DFT results

Pb5MnSb2O11 (space group Cmcm)
functional: r²SCAN+U
antiferromagnetic ordering temperature: 2.3 K
magnetic ordering temperature in the mean-field approximation: 3.5 K
Curie–Weiss temperature: -3.9 K
magnon bandwidth: 0.38 meV
highest magnon speed: 0.32 km s⁻¹
min. magnon speed: 0.14 km s⁻¹

La4LiO8Rh (space group Cmmm, No. 65)
functional: r²SCAN
antiferromagnetic ordering temperature: 19 K
magnetic ordering temperature in the mean-field approximation: 47 K
Curie–Weiss temperature: -45 K
magnon bandwidth: 12 meV
highest magnon speed: 8.6 km s⁻¹

AcBaCrO4 (space group I4mm, No. 107)
functional: r²SCAN
antiferromagnetic ordering temperature: 117 K
magnetic ordering temperature in the mean-field approximation: 281 K
Curie–Weiss temperature: -289 K
magnon bandwidth: 49 meV
highest magnon speed: 21 km s⁻¹

Cs3IrLiO4 (space group C2/c, No. 15)
functional: r²SCAN
antiferromagnetic ordering temperature: 8.3 K
magnetic ordering temperature in the mean-field approximation: 16 K
Curie–Weiss temperature: -17 K
magnon bandwidth: 2.9 meV
highest magnon speed: 2.0 km s⁻¹
min. magnon speed: 0.75 km s⁻¹